Zn4SSe3 (P-4m2) by r²SCAN => lowest zone-centre optic mode frequency (negative when imaginary) 62.60 1/cm, Tr(κL)/3 at 300 K 15.48 W/mK, lattice contribution to the thermal conductivity normal to the c axis at 300 K 16.41 W/mK, lattice thermal conductivity in the c direction at 300 K 13.62 W/mK, directionally averaged lattice thermal conductivity at 300 K without isotope scattering 16.19 W/mK
AuRb2Br3Cl (Amm2) by PBEsol => lowest zone-centre optic mode frequency (negative when imaginary) 52.55 1/cm